Simulation summary

crystal & space group & functional & result \\
\hline
Cs2KYH4F2 & I4/mmm & r²SCAN & volume of the unit cell (Z = 2) 434.4 Å³; volume per atom 21.72 Å³ \\
LiCo$_2$F$_7$ & C2/c & r²SCAN+U & volume of the unit cell (Z = 4) 434.0 Å³; volume per atom 10.85 Å³ \\